DFT results

formula; functional; remark; κ_lat at T = 300 K [W/(m·K)]
a-Co₅₀Fe₂₁Al₁₇Nb₁₂; r2SCAN; "a learned potential made the glass; some cells are partly ordered; this method failed its lab check"; 0.81
amorphous Fe65Ni19B16; r2SCAN; "a learned potential made the glass; this method failed its lab check"; 0.93
amorphous Fe81B14Si5; r2SCAN; "a learned potential made the glass; this method failed its lab check"; 0.92